TiIn2Sn [Pmma] by r²SCAN -> formation energy -0.2 eV atom⁻¹